Simulation summary

Task: estimate the r2SCAN + spin-orbit coupling result for electrons as charge carriers in InSbTe₃ (P2₁/m, No. 11) (remark: The undoped crystal's own electrons and holes change the coefficient by 10 μV/K or more up to 10²⁰ per cm³ at 300 K, up to 10²⁰ at 600 K and up to 10²⁰ at 900 K, and the second set's often at heavier doping and lower temperature too. Those values hang on the overlap, and on giving electrons and holes the same relaxation time. r2SCAN can close a real gap. HSE06 gives these bands no gap).
Answer: S at carrier concentration 1e+18 cm⁻³ and T = 900 K -50 μV/K, S at carrier concentration 1e+19 cm⁻³ and T = 900 K -52 μV/K, S at carrier concentration 1e+20 cm⁻³ and T = 900 K -70 μV/K and S at carrier concentration 1e+21 cm⁻³ and T = 900 K -75 μV/K

Task: estimate the r2SCAN + spin-orbit coupling result for electrons as charge carriers in ordered Hg₀.₂₅Zn₀.₇₅Se (Pmn2₁, No. 31).
Answer: S at carrier concentration 1e+18 cm⁻³ and T = 900 K -355 μV/K and S at carrier concentration 1e+19 cm⁻³ and T = 900 K -174 μV/K

Q: What does r2SCAN + spin-orbit coupling give for mobile holes (h⁺) in antiperovskite Y₃InC (remark: The undoped crystal's own electrons and holes change the coefficient by 10 μV/K or more up to 10²⁰ per cm³ at 300 K, up to 10²⁰ at 600 K and up to 10²¹ at 900 K, and the second set's often at heavier doping and lower temperature too. Those values, of which some even have their sign reversed, hang on the overlap, and on giving electrons and holes the same relaxation time. r2SCAN can close a real gap. HSE06 gives these bands no gap)?
A: The S at carrier concentration 1e+18 cm⁻³ and T = 900 K is -22 μV/K, the S at carrier concentration 1e+19 cm⁻³ and T = 900 K is -20 μV/K, the S at carrier concentration 1e+20 cm⁻³ and T = 900 K is 3 μV/K and the S at carrier concentration 1e+21 cm⁻³ and T = 900 K is 106 μV/K.

Q: What does HSE06 + spin-orbit coupling give for holes in BaTiSi3O9 (P-6c2)?
A: The S at carrier concentration 1e+18 cm⁻³ and T = 900 K is 796 μV/K, the S at carrier concentration 1e+19 cm⁻³ and T = 900 K is 598 μV/K, the S at carrier concentration 1e+20 cm⁻³ and T = 900 K is 399 μV/K and the S at carrier concentration 1e+21 cm⁻³ and T = 900 K is 202 μV/K.

Q: What does HSE06 + spin-orbit coupling give for mobile holes (h⁺) in Ca₅Ga₂As₆ (Pbam, No. 55)?
A: The S at carrier concentration 1e+18 cm⁻³ and T = 900 K is 66 μV/K, the S at carrier concentration 1e+19 cm⁻³ and T = 900 K is 397 μV/K, the S at carrier concentration 1e+20 cm⁻³ and T = 900 K is 238 μV/K and the S at carrier concentration 1e+21 cm⁻³ and T = 900 K is 45 μV/K.

Q: What does HSE06 + spin-orbit coupling give for holes in Ti2Pt2GaSb (I-42d)?
A: The S at carrier concentration 1e+18 cm⁻³ and T = 900 K is 718 μV/K, the S at carrier concentration 1e+19 cm⁻³ and T = 900 K is 570 μV/K, the S at carrier concentration 1e+20 cm⁻³ and T = 900 K is 373 μV/K and the S at carrier concentration 1e+21 cm⁻³ and T = 900 K is 181 μV/K.

Task: estimate the r2SCAN + spin-orbit coupling result for mobile holes (h⁺) in Ag₂HgSiS₄ (I4̄2m, No. 121) (remark: The undoped crystal's own electrons and holes change the coefficient by 10 μV/K or more up to 10¹⁹ per cm³ at 900 K, and the second set's often at heavier doping and lower temperature too. Those values hang on the gap, and on giving electrons and holes the same relaxation time. r2SCAN usually makes a gap too narrow. HSE06 gives these bands a gap of 1.53 eV).
Answer: S at carrier concentration 1e+18 cm⁻³ and T = 900 K 50 μV/K, S at carrier concentration 1e+19 cm⁻³ and T = 900 K 512 μV/K, S at carrier concentration 1e+20 cm⁻³ and T = 900 K 336 μV/K and S at carrier concentration 1e+21 cm⁻³ and T = 900 K 158 μV/K

Task: estimate the r2SCAN + spin-orbit coupling result for electrons as charge carriers in N-niobia.
Answer: S at carrier concentration 1e+18 cm⁻³ and T = 900 K -594 μV/K, S at carrier concentration 1e+19 cm⁻³ and T = 900 K -396 μV/K, S at carrier concentration 1e+20 cm⁻³ and T = 900 K -203 μV/K and S at carrier concentration 1e+21 cm⁻³ and T = 900 K -48 μV/K

Q: What does r2SCAN + spin-orbit coupling give for electrons as charge carriers in CaSnS₂F (P4/nmm, No. 129) (remark: The undoped crystal's own electrons and holes change the coefficient by 10 μV/K or more up to 10²¹ per cm³ at 300 K, up to 10²¹ at 600 K and up to 10²¹ at 900 K, and the second set's often at heavier doping and lower temperature too. Those values hang on the overlap, and on giving electrons and holes the same relaxation time. r2SCAN can close a real gap)?
A: The S at carrier concentration 1e+18 cm⁻³ and T = 900 K is -8 μV/K, the S at carrier concentration 1e+19 cm⁻³ and T = 900 K is -8 μV/K, the S at carrier concentration 1e+20 cm⁻³ and T = 900 K is -8 μV/K and the S at carrier concentration 1e+21 cm⁻³ and T = 900 K is -4 μV/K.

Q: What does HSE06 + spin-orbit coupling give for electrons as charge carriers in Pb₂(BO₃)Br (P321, No. 150)?
A: The S at carrier concentration 1e+18 cm⁻³ and T = 900 K is -739 μV/K, the S at carrier concentration 1e+19 cm⁻³ and T = 900 K is -540 μV/K, the S at carrier concentration 1e+20 cm⁻³ and T = 900 K is -343 μV/K and the S at carrier concentration 1e+21 cm⁻³ and T = 900 K is -153 μV/K.

Q: What does r2SCAN + spin-orbit coupling give for mobile holes (h⁺) in cobalt phosphoselenide (CoPSe) (P2₁/c, No. 14) (remark: The undoped crystal's own electrons and holes change the coefficient by 10 μV/K or more up to 10¹⁹ per cm³ at 600 K and up to 10²⁰ at 900 K, and the second set's often at heavier doping and lower temperature too. Those values hang on the gap, and on giving electrons and holes the same relaxation time. r2SCAN usually makes a gap too narrow. HSE06 gives these bands a gap of 0.92 eV)?
A: The S at carrier concentration 1e+18 cm⁻³ and T = 900 K is 98 μV/K, the S at carrier concentration 1e+19 cm⁻³ and T = 900 K is 129 μV/K, the S at carrier concentration 1e+20 cm⁻³ and T = 900 K is 184 μV/K and the S at carrier concentration 1e+21 cm⁻³ and T = 900 K is 69 μV/K.

Task: estimate the r2SCAN + spin-orbit coupling result for electrons in Tl3SbS3 (R3m).
Answer: S at carrier concentration 1e+18 cm⁻³ and T = 900 K -642 μV/K, S at carrier concentration 1e+19 cm⁻³ and T = 900 K -447 μV/K, S at carrier concentration 1e+20 cm⁻³ and T = 900 K -256 μV/K and S at carrier concentration 1e+21 cm⁻³ and T = 900 K -100 μV/K

Task: estimate the HSE06 + spin-orbit coupling result for electrons as charge carriers in monoclinic rubidium tantalate (C2/m, No. 12).
Answer: S at carrier concentration 1e+18 cm⁻³ and T = 900 K -716 μV/K, S at carrier concentration 1e+19 cm⁻³ and T = 900 K -518 μV/K, S at carrier concentration 1e+20 cm⁻³ and T = 900 K -318 μV/K and S at carrier concentration 1e+21 cm⁻³ and T = 900 K -109 μV/K

Task: estimate the r2SCAN + spin-orbit coupling result for mobile holes (h⁺) in CuScTe₂ (R3m, No. 160) (remark: The undoped crystal's own electrons and holes change the coefficient by 10 μV/K or more up to 10¹⁹ per cm³ at 300 K, up to 10²⁰ at 600 K and up to 10²⁰ at 900 K, and the second set's often at heavier doping and lower temperature too. Those values, of which some even have their sign reversed, hang on the overlap, and on giving electrons and holes the same relaxation time. r2SCAN can close a real gap. HSE06 gives these bands a gap of 0.40 eV).
Answer: S at carrier concentration 1e+18 cm⁻³ and T = 900 K -6 μV/K, S at carrier concentration 1e+19 cm⁻³ and T = 900 K 1 μV/K and S at carrier concentration 1e+20 cm⁻³ and T = 900 K 55 μV/K

Task: estimate the r2SCAN + spin-orbit coupling result for electrons as charge carriers in CsIOF₄ (Pnma, No. 62) (remark: The electrons are so heavy that they may hop rather than move in bands, which the calculation assumes).
Answer: S at carrier concentration 1e+18 cm⁻³ and T = 900 K -779 μV/K, S at carrier concentration 1e+19 cm⁻³ and T = 900 K -581 μV/K, S at carrier concentration 1e+20 cm⁻³ and T = 900 K -382 μV/K and S at carrier concentration 1e+21 cm⁻³ and T = 900 K -178 μV/K

Task: estimate the r2SCAN + spin-orbit coupling result for holes in Sr2ZnMoO6 (Fm-3m).
Answer: S at carrier concentration 1e+18 cm⁻³ and T = 900 K 823 μV/K, S at carrier concentration 1e+19 cm⁻³ and T = 900 K 625 μV/K, S at carrier concentration 1e+20 cm⁻³ and T = 900 K 427 μV/K and S at carrier concentration 1e+21 cm⁻³ and T = 900 K 228 μV/K

Task: estimate the r2SCAN + spin-orbit coupling result for electrons as charge carriers in BiGaCl₄ (C2/c, No. 15).
Answer: S at carrier concentration 1e+18 cm⁻³ and T = 900 K -696 μV/K, S at carrier concentration 1e+19 cm⁻³ and T = 900 K -498 μV/K, S at carrier concentration 1e+20 cm⁻³ and T = 900 K -300 μV/K and S at carrier concentration 1e+21 cm⁻³ and T = 900 K -104 μV/K

Q: What does r2SCAN + spin-orbit coupling give for electrons in Ba5Bi2OSe (P4/mmm) (remark: The undoped crystal's own electrons and holes change the coefficient by 10 μV/K or more up to 10¹⁸ per cm³ at 600 K and up to 10¹⁹ at 900 K, and the second set's often at heavier doping and lower temperature too. Those values, of which some even have their sign reversed, hang on the gap, and on giving electrons and holes the same relaxation time. r2SCAN usually makes a gap too narrow. HSE06 gives these bands a gap of 0.44 eV)?
A: The S at carrier concentration 1e+19 cm⁻³ and T = 900 K is -184 μV/K, the S at carrier concentration 1e+20 cm⁻³ and T = 900 K is -186 μV/K and the S at carrier concentration 1e+21 cm⁻³ and T = 900 K is -111 μV/K.

Task: estimate the HSE06 + spin-orbit coupling result for electrons as charge carriers in potassium manganate(VII) (KMnO₄) (Pnma, No. 62) (remark: The electrons are so heavy that they may hop rather than move in bands, which the calculation assumes).
Answer: S at carrier concentration 1e+18 cm⁻³ and T = 900 K -851 μV/K, S at carrier concentration 1e+19 cm⁻³ and T = 900 K -652 μV/K, S at carrier concentration 1e+20 cm⁻³ and T = 900 K -454 μV/K and S at carrier concentration 1e+21 cm⁻³ and T = 900 K -255 μV/K

Task: estimate the r2SCAN + spin-orbit coupling result for electrons as charge carriers in sodium yttrium sulfide (NaYS₂) (R3̄m, No. 166).
Answer: S at carrier concentration 1e+18 cm⁻³ and T = 900 K -687 μV/K, S at carrier concentration 1e+19 cm⁻³ and T = 900 K -489 μV/K, S at carrier concentration 1e+20 cm⁻³ and T = 900 K -294 μV/K and S at carrier concentration 1e+21 cm⁻³ and T = 900 K -124 μV/K

Q: What does r2SCAN + spin-orbit coupling give for holes in TcP3 (Pnma) (remark: The undoped crystal's own electrons and holes change the coefficient by 10 μV/K or more up to 10¹⁹ per cm³ at 600 K and up to 10²⁰ at 900 K, and the second set's often at heavier doping and lower temperature too. Those values, of which some even have their sign reversed, hang on the gap, and on giving electrons and holes the same relaxation time. r2SCAN usually makes a gap too narrow. HSE06 gives these bands a gap of 0.90 eV)?
A: The S at carrier concentration 1e+18 cm⁻³ and T = 900 K is -45 μV/K, the S at carrier concentration 1e+19 cm⁻³ and T = 900 K is 31 μV/K, the S at carrier concentration 1e+20 cm⁻³ and T = 900 K is 275 μV/K and the S at carrier concentration 1e+21 cm⁻³ and T = 900 K is 156 μV/K.

Task: estimate the r2SCAN + spin-orbit coupling result for mobile holes (h⁺) in ordered Hg₀.₈Cd₀.₂S (P3m1, No. 156) (remark: The undoped crystal's own electrons and holes change the coefficient by 10 μV/K or more up to 10¹⁹ per cm³ at 300 K, up to 10²⁰ at 600 K and up to 10²⁰ at 900 K, and the second set's often at heavier doping and lower temperature too. Those values, of which some even have their sign reversed, hang on the gap, and on giving electrons and holes the same relaxation time. r2SCAN usually makes a gap too narrow).
Answer: S at carrier concentration 1e+18 cm⁻³ and T = 900 K -88 μV/K, S at carrier concentration 1e+19 cm⁻³ and T = 900 K -51 μV/K, S at carrier concentration 1e+20 cm⁻³ and T = 900 K 214 μV/K and S at carrier concentration 1e+21 cm⁻³ and T = 900 K 132 μV/K

Q: What does r2SCAN + spin-orbit coupling give for mobile holes (h⁺) in thallium(I) formate (TlHCO₂) (Pnna, No. 52)?
A: The S at carrier concentration 1e+18 cm⁻³ and T = 900 K is 710 μV/K, the S at carrier concentration 1e+19 cm⁻³ and T = 900 K is 512 μV/K, the S at carrier concentration 1e+20 cm⁻³ and T = 900 K is 315 μV/K and the S at carrier concentration 1e+21 cm⁻³ and T = 900 K is 130 μV/K.

Q: What does HSE06 + spin-orbit coupling give for mobile holes (h⁺) in CsCu₂Br₃ (Cmcm, No. 63)?
A: The S at carrier concentration 1e+18 cm⁻³ and T = 900 K is 715 μV/K, the S at carrier concentration 1e+19 cm⁻³ and T = 900 K is 516 μV/K, the S at carrier concentration 1e+20 cm⁻³ and T = 900 K is 320 μV/K and the S at carrier concentration 1e+21 cm⁻³ and T = 900 K is 132 μV/K.